Simulation summary

r²SCAN predicts that F3 Na2 O4 S1 Sb1 (Cmce, No. 64) has a ratio of bulk to shear moduli (K/G) of 2.32, a longitudinal wave speed c_L of 4.00 km s⁻¹, a transverse speed of sound of 2.09 km s⁻¹, an average sound velocity of 2.34 km s⁻¹, a Debye characteristic temperature of 292 K and a κ_L,min of 0.80 W m⁻¹ K⁻¹. r²SCAN predicts that Y7Mg (Fm-3m) has a magnesium electric field gradient (V_zz) of 0.00 ×10²¹ V/m². r²SCAN gives Co1 Fe6 Ge1 (I4/mmm, No. 139) (remark: 56% if the elements aren't told apart) a largest {hkl} Wulff area fraction of 38 %. r2SCAN+rVV10 predicts that Ba1 Bi12 Ir4 (Im-3, No. 204) (remark: metallic, and in good metals electrons carry most of the heat) has a ratio of bulk to shear moduli (K/G) of 2.15, a longitudinal wave speed c_L of 3.40 km s⁻¹, a transverse speed of sound of 1.82 km s⁻¹, an average sound velocity of 2.03 km s⁻¹, a Debye characteristic temperature of 200 K and a κ_L,min of 0.43 W m⁻¹ K⁻¹.